With r2SCAN meta-GGA, we obtain for pyrochlore AlF3 a conventional cell volume (64 atoms) of 894.1 Å³ and a volume per atom of 13.97 Å³.